Simulation summary

trigonal CrYSeO6 (P-31c)
functional: r²SCAN+U
E(VB) − E(VB−1) in the spin channel of the valence-band maximum: 0.00 eV

orthorhombic Cu6BaGe2S8 (Pbcm), Ge vacancy (V_{Ge}), on the 4c site with fractional coordinates (0.01, 0.25, 0)
functional: HSE06
remark: further charges may be stable
E(+/2+) - E_VBM: 0.17 eV
E_CBM - E(+/2+): 1.92 eV
E(-/+) - E_VBM: 0.50 eV
E_CBM - E(-/+): 1.59 eV
E(2-/-) - E_VBM: 0.80 eV
E_CBM - E(2-/-): 1.29 eV

monoclinic Zn2Mg3O5 (C2/m), -1.5% isotropic strain within the (010) plane
functional: MACE-MPA-0 (machine-learned potential)
softest optical mode frequency at q = 0 (negative if unstable): 132.6 1/cm

h-BN (P63/mmc), vacancy of B next to a vacancy of N
functional: PBE0
remark: the host may rearrange around v_B–v_N(-2)
E(2-/-) - E_VBM: 4.48 eV

orthorhombic CuRhCoTa (Pmmm)
functional: r²SCAN
net magnetization: 0.0 Bohr magnetons per atom

Bi2MgO6 (P42/mnm), electrons
functional: HSE06+SOC
thermoelectric power at 900 K and a carrier density of 1e+18 cm⁻³: -442 μV/K
thermoelectric power at 900 K and a carrier density of 1e+19 cm⁻³: -251 μV/K
thermoelectric power at 900 K and a carrier density of 1e+20 cm⁻³: -95 μV/K

tetragonal AuNi2MnN (P4/mmm)
functional: HSE06
density of states N(E) averaged over approximately EF ± 0.4 eV: 0.144 states/eV per atom
spin polarisation near the Fermi level: -14.44 %
ω_max(Γ) of the simulation cell: 637.6 1/cm
maximum local spin moment: 3.715 Bohr magnetons

tetragonal Bi3Na (P4/mmm)
functional: r²SCAN+rVV10
ρ_calc: 8.72 g/cm^3
energy relative to competing phases: 65 meV atom⁻¹
atomization energy per atom: 2.31 eV atom⁻¹
electronic density of states at the Fermi level N(EF): 0.42 per eV per atom